Rb2LiBaCl5 (Cmc21) was studied in HSE06 hybrid DFT, where its calculated band gap equals 6.41 eV.

Eu2O2(CN2) (P-3m1) was studied in HSE06 hybrid DFT, where its calculated band gap equals 2.70 eV.

Within DD-RSH-CAM, C10H14O4Pt (P-1) (at 4 GPa) is found to have a calculated band gap of 4.95 eV.

A random substitutional alloy of La2Sn1.5Zr0.5O7 (Fd-3m) was studied in HSE06 hybrid DFT, where its calculated band gap equals 4.90 eV.